Simulation summary

TiPtAg [I4mm, No. 107], constrained to the TiNiAg lattice; HSE12s; lowest optical-branch frequency at the BZ center (negative for an imaginary mode): 164.6 cm-1
Mn<sub>4</sub>Fe<sub>2</sub>GeSi [P-4m2, No. 115]; PET-OMat-S (machine-learned potential); lowest optical-branch frequency at the BZ center (negative for an imaginary mode): 151.8 cm-1
Mg3GaC [Pm-3m]; PBEsol; lowest optical-branch frequency at the BZ center (negative for an imaginary mode): 131.7 cm-1; e-ph coupling constant: 0.396; conduction-electron mean free path at room temperature: 10.33 nm
C<sub>2</sub>H<sub>6</sub>N<sub>10</sub>S<sub>2</sub> [P-1, No. 2]; MACE-MPA-0+D3(BJ) (machine-learned potential); lowest optical-branch frequency at the BZ center (negative for an imaginary mode): 80.50 cm-1